[DFT (PBEsol)] MgHgZn₆S₄Se₄ in Fmm2: conventional cell volume = 1399 Å³, number of formula units Z = 4, volume per atom = 21.85 Å³
[hybrid DFT (HSE06)] Pt₂CuAs in Fm3̄m: conventional cell volume = 234.3 Å³, number of formula units Z = 4
[DFT (r2SCAN)] Zr2Ti3Nb2 in C2/m: conventional cell volume (14 atoms) = 268.4 Å³, volume per atom = 19.17 Å³
[DFT (PBEsol)] hexagonal chromium heminitride: conventional cell volume = 84.05 Å³, number of formula units Z = 3, volume per atom = 9.338 Å³
[r2SCAN+U] Na₂VF₆ in C2/m: conventional cell volume = 226.1 Å³, number of formula units Z = 2
[r2SCAN+rVV10] Li₂HgSiO₄ in I4̄2m: conventional cell volume = 174.4 Å³, number of atoms in the cell = 16, volume per atom = 10.90 Å³
[DFT (r2SCAN)] ZnMo₃S₄ in P1: conventional cell volume = 284.6 Å³, number of formula units Z = 2
[r2SCANh] CaVO₂ in R3̄m: conventional cell volume (hexagonal axes, Z = 3) = 137.9 Å³
[r2SCAN+D4] Ga₂AsSb in P3m1: conventional cell volume = 101.9 Å³, number of formula units Z = 1
[DFT (PBEsol)] Al₂BAs₃ in P3m1: conventional cell volume = 118.8 Å³, number of formula units Z = 1
[r2SCAN+SOC] Hf₃TaBi₂As₂ in P3m1: conventional cell volume (Z = 1) = 175.1 Å³
[DFT (r2SCAN)] Ba₂ScBiZr₂O₉ in Cmmm: conventional cell volume = 431.8 Å³, number of formula units Z = 2
[MACE-MPA-0 (machine-learned potential)] dimanganese antimonide in P4/nmm (remark: not the ground state): conventional cell volume (Z = 2) = 99.99 Å³
[DFT (PBEsol)] Sc₃Al₂N₅ in I4/mmm: conventional cell volume = 204.2 Å³, number of formula units Z = 2
[DFT (PBEsol)] InSe in I4/mcm: conventional cell volume = 421.1 Å³, number of formula units Z = 8
[DFT (PBE)] LuCo3 in R-3m: conventional cell volume (hexagonal axes) = 506.5 Å³, number of atoms in the cell = 36
[MACE-MPA-0 (machine-learned potential)] WMnCrAl in F4̄3m: conventional cell volume = 211.4 Å³, number of formula units Z = 4
[DFT (r2SCAN)] DyAgZrS₄ in Imma: conventional cell volume (Z = 4) = 661.4 Å³
[PET-OMAD-S (machine-learned potential)] Sn3SiC4 in P-43m: conventional cell volume = 114.6 Å³, number of formula units Z = 1
[DFT (r2SCAN)] TaIr₁₂In₃B₂ in Pn3̄m: conventional cell volume (Z = 2) = 520.6 Å³
[PET-OMat-S (machine-learned potential)] PtNiSi2 in Pm: conventional cell volume = 220.3 Å³, number of atoms in the cell = 16
[DFT (PBEsol)] γ'-MoC in P63/mmc: conventional cell volume = 81.80 Å³, number of formula units Z = 4
[rev-vdW-DF2] elemental antimony in Imma: conventional cell volume = 123.6 Å³, number of atoms in the cell = 4, volume per atom = 30.90 Å³
[DFT (PBE)] In₆PAs₄Sb in R3: conventional cell volume (hexagonal axes, 36 atoms) = 1084 Å³, volume per atom = 30.12 Å³